Simulation summary

fluorite-type SrCl2 (Fm-3m), -1.2% biaxial strain in the (111) plane | PET-OMat-S+D3(BJ) (machine-learned potential) | energy relative to the unstrained cell 1.155 meV/atom | mean in-plane stress, positive in tension -0.546 GPa
Ba2CmO4 (Pbam) | r²SCAN shifted to the HSE06 gap | calculated onset above band gap 0.14 eV | onset of direct absorption at 10 per μm 3.39 eV | direct absorption at 589 nm 7.5 per μm | efficiency of an ideal solar cell 0.5 μm thick by direct absorption 22.2 %